DFT results

Calculations on monoclinic Ba2Pd2Ga (No. 15) with DFT-r2SCAN yield a main component Vzz of the EFG tensor at Ba of -11.6 ×10²¹ V/m², a Ba quadrupolar asymmetry parameter ηQ of 0.87, an unsigned quadrupole coupling constant (QCC) of Ba of 66.1 MHz, a highest nuclear quadrupole resonance frequency of barium of 37.0 MHz, a main component Vzz of the EFG tensor at Pd of 12.1 ×10²¹ V/m² and a Pd quadrupolar asymmetry parameter ηQ of 0.40.
With r2SCAN+rVV10, we obtain for orthorhombic Sr2Ga3 (No. 63) a K0 of 41 GPa.
With r2SCAN+rVV10 with HSE06 band edges, we obtain for a cesium vacancy in rhombohedral CsTmS2 (No. 166) (optimal growth conditions for forming the defect) (remark: further charges may be stable) an E_form at the VBM (q = 0) of 1.05 eV and an E_form at the VBM (q = -1) of 1.41 eV.
With DFT-r2SCAN, we obtain for the Fe 2p core level of Ru2FeSi (Fm-3m) (reference: LaFePO, in space group 129) a binding energy with respect to EF of 708.07 eV, a shift in binding energy of 1.27 eV, an initial-state core-level shift of 0.98 eV and a BE shift due to core-hole screening of 0.29 eV.
Calculations on tetragonal Ba2Au3ZnGa4 (No. 115) with DFT-r2SCAN yield a partial DOS of Ba 5d states at EF per eV and Ba atom of 0.71, a partial DOS of Au 5d states at EF per eV and Au atom of 0.11, a partial DOS of Zn 3d states at EF per eV and Zn atom of 0.015, a partial DOS of Ga 4s states at EF per eV and Ga atom of 0.051 and a partial DOS of Ga 4p states at EF per eV and Ga atom of 0.73.
With r2SCAN+U+rVV10, we obtain for monoclinic Ti7Br16 (No. 14) an electron effective mass along b of 25 m_e and an electron effective mass me* at 7° from a of 32 m_e.
Calculations on Rh3CuAl4 (P4/mmm) with DFT-HSE06 yield a mean density of states in a window of roughly ±0.2 eV centred on EF of 0.171 states/eV per atom.
With DFT-r2SCAN, we obtain for a neutral yttrium vacancy in tetragonal Y2Ni4CuP3 (No. 115) (40-atom supercell) a mean density of states in a window of roughly ±0.4 eV centred on EF of 0.517 states/eV per atom.
With r2SCAN+U+rVV10, we obtain for rhombohedral Cs3Mn2Br8 (No. 166) an average volume per atom of 37.1 Å^3/atom.
Calculations on a silicon dopant on a nitrogen site in orthorhombic Sn2O(CN2) (No. 56) with r2SCAN with HSE06 band edges yield a (+3/+2) defect level above the top of the valence band of 0.83 eV and a (+3/+2) defect level below the bottom of the conduction band of 1.16 eV.
With r2SCAN+SOC, we obtain for p-type carriers in orthorhombic K2Ni3S4 (No. 70) (remark: The undoped crystal's own electrons and holes change the coefficient by 10 μV/K or more up to 10¹⁸ per cm³ at 600 K and up to 10¹⁹ at 900 K, and the second set's often at heavier doping and lower temperature too. Those values, of which some even have their sign reversed, hang on the gap, and on giving electrons and holes the same relaxation time. r2SCAN usually makes a gap too narrow. HSE06 gives these bands a gap of 2.20 eV) a thermoelectric power (TEP) at 900 K with doping of 1e+18 per cubic centimetre of -273 uV/K, a thermoelectric power (TEP) at 900 K with doping of 1e+19 per cubic centimetre of 299 uV/K, a thermoelectric power (TEP) at 900 K with doping of 1e+20 per cubic centimetre of 384 uV/K and a thermoelectric power (TEP) at 900 K with doping of 1e+21 per cubic centimetre of 189 uV/K.
Calculations on interstitial H in Te2O5 (P21) with r2SCAN with HSE06 band edges yield a (+1/-1) defect level above the top of the valence band of 2.25 eV and a (+1/-1) defect level below the bottom of the conduction band of 0.92 eV.